{"formula": "Fe5Co3Ni2", "sg": "P2/m", "case": "(20-1) surface", "xc": "DFT-r2SCAN", "surface energy [J/m2]": 2.39}
{"formula": "γ-FeO(OH)", "sg": "Cmc2₁, orthorhombic", "case": "(041) facet", "xc": "r2SCAN+U", "remark": "may be polar", "surface energy [J/m2]": 0.77, "experimental value": "FeO(OH) (lepidocrocite (γ), Cmcm): mean surface energy 0.62 J/m² (surface enthalpy, unhydrated surface)"}
{"formula": "La₂Rh₃Al₉ (100)", "sg": "Cmcm, orthorhombic", "case": "LaRhAl₂-terminated, with Al beneath", "xc": "DFT-r2SCAN", "surface energy [J/m2]": 1.42}
{"formula": "MgGeTeO₆ (111)", "sg": "P4₂nm, tetragonal", "xc": "r2SCAN+rVV10", "remark": "may be polar", "surface energy [J/m2]": 1.70}